When AuRhGe₂S₆ in C2/c is calculated with r2SCAN+rVV10, the volume of the conventional unit cell is 791.2 Å³, the number of atoms in the cell is 40 and the volume per atom is 19.78 Å³. We ran r²SCAN on NiInC in Pm and found that its volume of the conventional unit cell is 1063 Å³, its number of formula units Z is 24 and its volume per atom is 14.77 Å³.